Simulation summary

We ran N12 on the Fe_Ru defect in RuCo₂Ni (P-6m2) (1 in 9) and found that its average DOS within approximately ±0.4 eV of the Fermi level is 1.394 states/eV per atom, its spin polarization near E_F is -29.54 % and its maximum atom-resolved spin moment is 2.092 μ_B.
We ran r2SCAN on CaLa₂IrO₆ (P2₁/c) and found that its average spin moment per Ir atom including induced moments is 1 μ_B.
When Zr₂S₃ (P2₁/m) is calculated with r2SCAN, the ħω_p is 0.80 eV, the v_F,rms is 1.73 ×10⁵ m/s, the product of electrical resistivity ρ and carrier mean free path λ is 139 ×10⁻¹⁶ Ω m², the ω_p,min is 0.66 eV, the max. plasma freq. is 0.92 eV and the ρλ product along the best axis is 109 ×10⁻¹⁶ Ω m².
When InICl₂ (P-1) is calculated with r2SCAN+rVV10 shifted to the HSE06 gap, the refractive index in the long-wavelength limit is 1.99, the ε_inf is 3.96, the index of refraction n for 589 nm light is 2.06, the optical birefringence (λ → ∞) is 0.156, the birefringence (λ = 589 nm) is 0.203 and the Abbe number is 17.
We ran r2SCAN+rVV10 on KZnNpSe₃ (Cmcm) and found that its energy above the convex hull is 24 meV atom⁻¹, its cohesion energy is 4.06 eV atom⁻¹, its theoretical density is 5.72 g/cm3 and its formation energy E_f calculated with spin–orbit coupling (SOC) is -1.389 eV atom⁻¹.
When Ba₁₀Co₇Ir₃O₃₀ (Cm) is calculated with r2SCAN+U, the E_form is -1.95 eV atom⁻¹.
We ran r2SCAN+U on Sr₃TiNb₂O₉ (P-3m1) and found that its 3d-projected electron count per Ti site in the occupied bands is 2.1, its occupied Ti 3d band center relative to the Fermi level is -5.13 eV, its 4d-projected electron count per Nb site in the occupied bands is 2.9, its occupied Nb 4d band center relative to the Fermi level is -6.03 eV, its 2p-projected electron count per O site in the occupied bands is 5.0 and its occupied O 2p band center relative to the Fermi level is -5.82 eV.
We ran r2SCAN+rVV10 on SrSn₅Se₆ (C2/m) and found that its effective mass of electrons along the crystallographic a axis is 0.11 m₀, its m_e* (⊥ ab) is 0.17 m₀ and its conduction-band effective mass along b is 0.21 m₀.
When Sc₂Ni₈P (Amm2) is calculated with r2SCAN, the ħω_p is 2.96 eV, the v_F,rms is 2.50 ×10⁵ m/s, the product of electrical resistivity ρ and carrier mean free path λ is 15.5 ×10⁻¹⁶ Ω m², the ω_p,min is 2.53 eV, the max. plasma freq. is 3.28 eV and the ρλ product along the best axis is 12.5 ×10⁻¹⁶ Ω m².
We ran r2SCAN+U on LaYCr₂O₈ (I-4m2) and found that its effective density of states for holes at room temperature is 9.5e+20 per cm³, its energy separation to the next valence band of the same spin is 0.03 eV and its separation of the valence-band edges of the two spin channels is 2.18 eV.
When SnPb4Ge5 (R3m) is calculated with MS-B86bl, the calculated band gap is 0.00 eV.
We ran r2SCAN+rVV10 on Cs3PbU3Se8 (R-3m) and found that its U spin moment magnitude (with SOC) is 2.11 μ_B and its net spin magnetic moment including spin–orbit interaction is 6.67 μB per formula unit.
We ran r2SCAN+U on Sr₃FeScO₆ (R-3c) (at 600 K) and found that its upper cut-off frequency enclosing 50% of the integrated spectral thermal conductivity κ(ω) for 100 nm grains is 94 1/cm and its upper cut-off frequency enclosing 90% of the integrated spectral thermal conductivity κ(ω) for 100 nm grains is 336 1/cm.
When MgZr (P4/nmm) is calculated with r2SCAN (remark: metallic, and in good metals electrons carry most of the heat), the electronic thermal conductivity LσT at room temperature (Wiedemann–Franz) is 38 W/(m·K), the B/G is 1.93, the longitudinal elastic wave velocity (v_l) is 4.84 km s⁻¹, the transverse elastic wave velocity v_t is 2.68 km s⁻¹, the average sound speed v_avg is 2.98 km s⁻¹, the θ_Debye is 312 K and the minimum phonon thermal conductivity is 0.70 W/(m·K).
When MnCo2 (Fmmm) is calculated with PBEsol (remark: doubtful), the magnetic moment per atom is 1.68 μB per atom.
When L12 Pt₃Mg is calculated with PBEsol, the lowest zone-centre optic mode frequency (negative when imaginary) is 121.7 1/cm.
We ran r2SCAN on Sc5CS5 (C2/m) and found that its imaginary dielectric function ε_2 (interband only) at 3 eV is 5.1 and its imaginary dielectric function ε_2 (interband only) at 5 eV is 7.6.
When the BaCu₄P₂(10-11) surface (R-3m) (3.4 Å film) is calculated with r2SCAN, the calculated band gap is 0.00 eV.
When K2Rh2NpSe6 (C2/m) is calculated with r2SCAN+rVV10 shifted to the HSE06 gap, the refractive index in the long-wavelength limit is 2.91, the ε_inf is 8.46, the index of refraction n for 589 nm light is 3.72, the optical birefringence (λ → ∞) is 0.475, the birefringence (λ = 589 nm) is 1.217 and the direct absorption onset at α = 1 μm⁻¹ is 1.87 eV.
When PCl3 (P63) (at 1.5 GPa) is calculated with r2SCAN+D3(BJ), the calculated E_g (direct) is 4.096 eV.
We ran r2SCAN on Ti₄CoNiAs₂ (Pm) and found that its NN Ni–As separation is 2.35 Å, its NN Co–As separation is 2.39 Å, its NN Ti–Co separation is 2.40 Å and its NN Ti–Ni separation is 2.51 Å.
We ran r2SCAN+rVV10 on amorphous Ag20Te66Se14 (remark: a learned potential made the glass) and found that its density (d) is 6.382 g/cm3, its elastic modulus (E) is 29.160 GPa, its mean number of nearest neighbours is 3.413, its mean bond length is 2.820 Å and its formation energy is 0.057 eV atom⁻¹.
When Cd₂PI (I-42d) is calculated with AMSET without the carriers' screening of phonons (r2SCAN's bands fitted to HSE06's, with spin-orbit coupling), the AMSET electron drift mobility at T = 900 K is 36 cm² V⁻¹ s⁻¹, the maximum n-type power factor at 900 K (AMSET) is 2.9 μW/(cm K²), the AMSET-predicted Seebeck coefficient α at 900 K for 10¹⁹ cm⁻³ electron doping is -217 μV/K, the peak n-type ZT at 900 K with an assumed lattice thermal conductivity is 0.22, the electron drift mobility along the second-best axis at T = 900 K from AMSET is 37 cm² V⁻¹ s⁻¹ and the polar optical phonon scattering rate of electrons in the pure crystal at 900 K is 252.6 per ps.
When C₂₃H₂₇N₃O₃S (P1) is calculated with r2SCAN+rVV10 shifted to the HSE06 gap, the refractive index in the long-wavelength limit is 2.02, the ε_inf is 4.09, the optical birefringence (λ → ∞) is 0.893, the birefringence (λ = 589 nm) is 3.823, the direct absorption onset at α = 1 μm⁻¹ is 2.06 eV and the calculated absorption threshold measured from the band-gap energy is 0.01 eV.
We ran r2SCAN shifted to the HSE06 gap on Cs₂Zr(PO₄)₂ (P-3m1) and found that its direct absorption onset at α = 1 μm⁻¹ is 6.17 eV, its calculated absorption threshold measured from the band-gap energy is 0.18 eV, its direct absorption onset at α = 10 μm⁻¹ is 6.36 eV, its α_dir(589 nm) is 0.00 per μm and its ideal solar cell efficiency for a 0.5 μm thick absorber with direct absorption only is 0.0 %.
When Ir₂O₂F₃ (C2/c) is calculated with r2SCAN, the magnetic moment per atom is 0.00 μB per atom.
We ran LDA on MgTaNi₂ (Fm-3m) (remark: without LO-TO splitting) and found that its maximum zone-center phonon frequency (no LO-TO splitting) is 333 1/cm.
When AlB₂ (P6/mmm) is calculated with r2SCAN, the average DOS within approximately ±0.4 eV of the Fermi level is 0.118 states/eV per atom.
When HfV₂O₆ (C2/m) is calculated with r2SCAN+U, the average spin moment per V atom including induced moments is 1 μ_B.
We ran r2SCAN on ScZr₃N₄ (Pm-3m) and found that its atomic volume is 11.9 Å³/atom.
When RuPd₂Pt (P4mm) is calculated with r2SCAN, the ruthenium 4d density of states at the Fermi energy per eV per ruthenium atom is 1.89, the palladium 4d density of states at the Fermi energy per eV per palladium atom is 0.80 and the platinum 5d density of states at the Fermi energy per eV per platinum atom is 0.80.
When K₃(CO₃)F (R-3c) is calculated with r2SCAN (remark: without LO-TO splitting), the maximum zone-center phonon frequency (no LO-TO splitting) is 1412 1/cm.